Computed values

CuAu-ordered GaInSb2
functional: PBEsol
unit cell volume: 129.3 Å³
number of atoms in the cell: 4
volume per atom: 32.33 Å³

Mg5ZnS2Se3Te (space group No. 6)
functional: r2SCAN
unit-cell volume: 305.3 Å³
number of atoms in the cell: 12

La2Ag2Sn (space group No. 71)
functional: r2SCAN
conventional cell volume: 267.7 Å³
number of formula units Z: 2

Na6ZnSe3S (space group P63mc)
functional: PBEsol
volume of the conventional unit cell (22 atoms): 515.3 Å³
volume per atom: 23.42 Å³

KCuIn2S4 (space group No. 160)
functional: r2SCAN+rVV10
volume of the conventional unit cell (hexagonal axes, Z = 3): 511.9 Å³

TaO(PO4) (space group P-4m2)
functional: r2SCAN
volume of the unit cell (14 atoms): 164.2 Å³

PbHg2S3 (space group P3m1)
functional: MS0
unit cell volume (Z = 1): 173.7 Å³

Li3PSe3S (space group No. 8)
functional: PBEsol
volume of the unit cell (16 atoms): 344.7 Å³